Calculated properties

Formula & Space group & Case & Method & Remark & Result \\
\hline
NbOCl2Br & C2 & - & DD-PBE0 & - & theoretical largest Eg near the Fermi energy 3.871 eV; theoretical gap between the highest occupied and lowest unoccupied levels 3.871 eV \\
ordered Mg0.25Cd0.25Zn0.5O & Pmm2 & neutral vacant zinc site (Va_Zn), 32 atoms/cell & DFT-HSE06 & - & theoretical largest Eg near the Fermi energy 1.789 eV; theoretical gap between the highest occupied and lowest unoccupied levels 0.270 eV; net spin magnetisation per cell 2 μ_B; largest atomic spin magnetic moment 0.549 μ_B \\
ordered Cd0.6Zn0.4S0.2Se0.8 & Cm & - & DFT (LDA) & - & theoretical largest Eg near the Fermi energy 0.403 eV; theoretical gap between the highest occupied and lowest unoccupied levels 0.403 eV \\
Zn3S2Te & P63mc & substitutional arsenic impurity at the tellurium site (As_Te), on 1 of 6 sublattice sites & DFT-HSE06 & doubtful: the k-mesh, or the interpolation on it, may be too coarse & theoretical largest Eg near the Fermi energy 1.053 eV; net spin magnetisation per cell 0.000 μ_B; largest atomic spin magnetic moment 0.021 μ_B \\